Crystal & Symmetry & Case & Functional & Surface IP [eV] \\
\hline
BaCuF4 & Cmc21 & (110) surface, ending in F over Ba, from the bulk band edges & DFT-r2SCAN & 4.8 \\
ordered Sn$_{0.25}$Ge$_{0.5}$Si$_{0.25}$(101) slab & I$\bar{4}$2d & outermost layer Sn, subsurface Ge, from the bulk band edges & DFT-r2SCAN & 4.3 \\
CFTS (Cu$_2$FeSnS$_4$) & I$\bar{4}$2m & (101) facet, outermost layer a half-occupied layer of Sn, subsurface S, from the bulk band edges & DFT-r2SCAN & 5.3 \\
ZnHg$_2$S$_3$(100) slab & Cmc2$_1$ & d$_{slab}$ = 18.1 Å & DFT-HSE06 & 6.3 \\